Simulation summary

Crystal	Space group	Case	Theory	Remark	Result
Ag5AtF4	C2/m	-	r²SCAN	-	optical absorption per unit volume of a small spherical particle in water between 400 and 700 nm 5.8 μm²/μm³; optical absorption per unit volume of a small spherical particle in water between 700 and 1350 nm 2.0 μm²/μm³
zinc sulfate	Pnma	C substituting for O, Wyckoff position 8d at (0.12, 0.07, 0.33)	r2SCAN with HSE06 band edges	further charges may be stable; By its imaginary polar vibration the perfect crystal would distort at 0 K, and these numbers are for the undistorted form	ZPL energy for hole capture by the 0 charge state 3.18 eV; reorganisation energy λ for hole capture by a centre of charge 0 1.36 eV; mean phonon energy of the q → q + 1 hole-capture transition with q = 0 83 meV; classical NMP hole-capture barrier (initial charge state 0) 0.61 eV; emission maximum assuming radiative hole capture by a center of charge 0 1.82 eV; PL FWHM (300 K, hole capture, initial charge 0) 0.83 eV
MgO3Pb	R3c	-	r²SCAN	-	modulus of rigidity 73 GPa; elastic modulus (E) 186 GPa
Cu2In3La3	C2/m	-	r²SCAN	-	La 5d orbital occupancy per atom 2.2; occupied La 5d band center relative to the Fermi level -1.83 eV; La 4f orbital occupancy per atom 0.1; occupied La 4f band center relative to the Fermi level -1.35 eV; Cu 3d orbital occupancy per atom 9.7; occupied Cu 3d band center relative to the Fermi level -3.25 eV
AgF3Ni	Cmcm	-	r2SCAN+U	-	Ag-site Vzz 3.58 ×10²¹ V/m²; asymmetry parameter of the electric field gradient at Ag 0.18; Ni-site Vzz -2.02 ×10²¹ V/m²; asymmetry parameter of the electric field gradient at Ni 0.20; Ni quadrupolar coupling magnitude 7.91 MHz; highest zero-field quadrupole resonance frequency of the Ni nuclei 3.98 MHz
magnesium selenide	P42/mnm	-	r²SCAN	-	me* 0.23 mₑ
NiRuSc2	Fm-3m	-	DFT-LDA	-	second-order elastic constant C44 63.53 GPa; Poisson's ratio (Voigt–Reuss–Hill average) 0.322; aggregate compressional wave velocity VP 5.824 km s⁻¹; aggregate shear-wave velocity VS 2.982 km s⁻¹; Debye characteristic temperature from elastic data 403.3 K
IrGa/InAlAs2(110) Schottky contact	-	-	r²SCAN	-	interface energy 0.75 J/m²
Ga3HfNi12	P4/mmm	-	r²SCAN	-	resistivity × MFP, worst axis 35.3 ×10⁻¹⁶ Ω m²; transport spin polarization 11 %
Ag4InF7	P-1	-	HSE	-	theoretical band-gap energy 1.9 eV
tungsten difluoride dioxide	Pmc21	-	r2SCAN and r2SCAN+rVV10	-	largest electro-optic tensor element rij 24.9 pm/V; (n³r)_max 132 pm/V; largest n³r divided by the dielectric constant along the field 18.3 pm/V
Mg2CdTeSe2	Cmc21	-	r2SCAN+rVV10 and r2SCAN	signs depend on the cell's orientation	piezoelectric stress coefficient e15 -0.15 C m⁻²; piezoelectric stress coefficient e24 -0.16 C m⁻²; piezoelectric stress coefficient e31 -0.14 C m⁻²; piezoelectric stress coefficient e32 -0.15 C m⁻²; piezoelectric stress coefficient e33 0.33 C m⁻²
BiCrTe2	R-3m	-	r2SCAN+rVV10	-	bulk modulus K 50 GPa
germanium telluride (11-20) (R3m) grown on yttrium oxide (110) (Ia-3)	-	-	r2SCAN+rVV10 with HSE06 band edges	-	valence band offset ΔEv (positive if lower in Y2O3) 3.31 eV; conduction band offset ΔEc (positive if lower in Y2O3) -1.66 eV
CdO6Sr2Zn3	C2	with the lattice vectors of Ba2Zn3CdO6	HSE	-	theoretical band-gap energy 2.3 eV
Cu2Ge2La(1 0 1)	I4/mmm	half a layer of La termination above Cu	r²SCAN	-	mean of the two principal surface stresses (tension positive) 1.0 N/m